DFT (LDA) predicts that ScNbCo2Sb2 [R3m] has a unit cell volume (hexagonal axes, Z = 3) of 307.1 Å³.

r2SCAN+rVV10 gives Ga3CuP2Se2 [P-4m2] a unit cell volume of 166.2 Å³, a number of atoms in the cell of 8 and a volume per atom of 20.78 Å³.

DFT (PBE) predicts that SnPbSe2 [R-3m] has a volume of the conventional unit cell (hexagonal axes, Z = 3) of 347.2 Å³.

PET-MAD-S 1.6 (machine-learned potential) predicts that GaAl5P6 [P31m] has a conventional cell volume of 246.5 Å³ and a number of atoms in the cell of 12.

PET-OMAD-S (machine-learned potential) predicts that Zn8SeS3Te4 [I-4m2] has a cell volume of 761.8 Å³ and a number of atoms in the cell of 32.

SevenNet-0 (machine-learned potential) gives SnIn3Cu2Au2 [Pmm2] a cell volume (8 atoms) of 161.4 Å³.

DFT (r2SCAN) gives Ti3Nb2CN4 [R-3m] a unit-cell volume (hexagonal axes) of 303.6 Å³ and a number of atoms in the cell of 30.

PBEsol+D3 predicts that ZnMgSeS [Cc] has a unit cell volume (16 atoms) of 352.0 Å³.

DFT (PBEsol) gives Ag3CeAs2 [P-3m1] a volume of the conventional unit cell of 117.1 Å³ and a number of formula units Z of 1.

DFT (r2SCAN) gives MgZn2-type Ni2U a unit cell volume (Z = 4) of 171.2 Å³ and a volume per atom of 14.27 Å³.

DFT (r2SCAN) predicts that Au2RaS2 [I41/amd] has a unit cell volume of 573.6 Å³ and a number of atoms in the cell of 20.

r2SCAN+rVV10 gives RuSiO6 [P21/c] a cell volume V (Z = 8) of 968.3 Å³.

r2SCAN+rVV10 predicts that SnCd3Hg3TlAs3Se12 [P1] has a unit-cell volume of 666.1 Å³ and a number of atoms in the cell of 23.

DFT (r2SCAN) predicts that ThNi2Al [R-3m] has a unit-cell volume (hexagonal axes) of 209.6 Å³ and a number of atoms in the cell of 12.

PET-MAD-S 1.6 (machine-learned potential) gives MoHfP2 [Imm2] a unit-cell volume of 128.0 Å³ and a number of atoms in the cell of 8.

DFT (PBEsol) predicts that Ta8Ni [I4/mmm] has a unit cell volume (18 atoms) of 304.0 Å³.

DFT (PBE) gives wurtzite HgTe [P63mc] (remark: doubtful) a unit cell volume (Z = 2) of 147.7 Å³.

PET-OMAD-S (machine-learned potential) predicts that ordered Zr0.5Ti0.5O2 [I-4m2] has a volume of the conventional unit cell (12 atoms) of 152.7 Å³.

r2SCAN+rVV10 predicts that NpNa4Se5 [I4/m] has a unit-cell volume of 493.0 Å³ and a number of atoms in the cell of 20.

DFT (r2SCAN) gives Ba4TiSn2RuO12 [R-3m] a conventional cell volume (hexagonal axes, 60 atoms) of 861.0 Å³ and a volume per atom of 14.35 Å³.

PBE+U predicts that LaGd3B24 [P4/mmm] has a cell volume V (28 atoms) of 279.7 Å³.

SevenNet-0 (machine-learned potential) gives NaBiF6 [R-3] a unit cell volume (hexagonal axes, 24 atoms) of 427.5 Å³.

hybrid DFT (HSE06) gives MoKCs2F6 [Fm-3m] a unit cell volume of 798.9 Å³ and a number of formula units Z of 4.

r2SCAN+rVV10 predicts that Cu2SiTe3 [Imm2] has a unit cell volume (Z = 2) of 307.7 Å³.